Computed values

* Na2Pb3S4 in C2/m: r2SCAN+rVV10 nearest neighbours (Pb–S) 2.69 Å, nearest neighbours (Na–S) 2.72 Å
* K2Ba5Mg4Mn8As12 in I4/mmm: HSE06 computed band gap 1.13 eV
* Ni2GeO4 in Fd-3m, (311) surface, ending in half a plane of Ni over 4 O: r2SCAN+U outer atoms move out from slab middle (Ni) -0.34 Å
* junction between Al0.8125Ga0.1875As0.5Sb0.5 and InAlAs (68.75% In), coherently strained to (001)-oriented InP: HSE06 + spin-orbit coupling electron barrier from the first layer into the second -0.719 eV, hole barrier from the first layer into the second 0.157 eV, computed first layer's gap 1.565 eV, computed second layer's gap 1.003 eV
* half-Heusler TiCoSb, (001) plane strained biaxially by +1.5%: PBEsol volume 16.7 Å³/atom
* Rb5TlCl6 in C2/m, monoclinic: r2SCAN+rVV10 formation energy -2.09 eV/atom
* VSn2PtS8 in P2/m, monoclinic, uniaxial ε_[100] = -3.6%, ε_⊥ = 0: OFR2 density of states within about 0.4 eV of the Fermi level 0.293 states/eV per atom, spin polarisation near the Fermi level 55.46 %, largest spin moment on one atom 1.159 μB
* ZrPd6Bi in P4/mmm, tetragonal, antimony at the bismuth position, 1 out of 4: r2SCAN density of states within about 0.4 eV of the Fermi level 0.407 states/eV per atom